Computed values

Co(VO)2(PO4)2·4H2O (P-1); r2SCAN+U; gap slope with pressure: 6.7 meV/GPa; calculated gap slope with log volume: -0.53 eV; calculated least direct gap slope with log volume: -0.53 eV; log moment slope with log volume: 0.13; hydrostatic bulk modulus: 79.2 GPa